compound; symmetry; functional; result
B2 FeSi; -; GGA-PBEsol; "volume of the conventional unit cell 20.38 Å³; number of atoms in the cell 2"
tetragonal LuCo₄Ge₂; P4₂/mnm, no. 136; r²SCAN; cell volume (14 atoms) 192.8 Å³
tetragonal SnSiO₄; P4̄2₁m, no. 113; rigid-ion Morse (force field); "volume of the conventional unit cell 121.0 Å³; number of formula units Z 2; volume per atom 10.08 Å³"
fct FePt; -; r²SCAN; cell volume (2 atoms) 27.80 Å³
BiInCl6; R-3; GGA-PBEsol; "volume of the unit cell (hexagonal axes) 631.3 Å³; number of formula units Z 3"
monoclinic Ga₄SiGe₃Te₄; Cm, no. 8; r2SCAN+rVV10; "unit-cell volume 657.2 Å³; number of atoms in the cell 24"
rhombohedral Pb₂SSe; R3̄m, no. 166; GGA-PBE; "volume of the conventional unit cell (hexagonal axes) 342.5 Å³; number of formula units Z 3"
monoclinic WMoS₃Se; Cm, no. 8; HSE06+D3(BJ); "conventional cell volume 206.9 Å³; number of atoms in the cell 12"
tetragonal TaRuRhTi; P4mm, no. 99; GGA-PBEsol; cell volume V (Z = 1) 59.44 Å³
monoclinic ZrRh₂Si₂; P2₁/m, no. 11; r²SCAN; unit cell volume (Z = 2) 153.8 Å³
monoclinic Ga₃Al₂As₄Sb; C2, no. 5; HSE; "unit cell volume 480.6 Å³; number of formula units Z 2; volume per atom 24.03 Å³"
MnCo2P; I-4; r²SCAN; "volume of the conventional unit cell 362.9 Å³; number of formula units Z 8"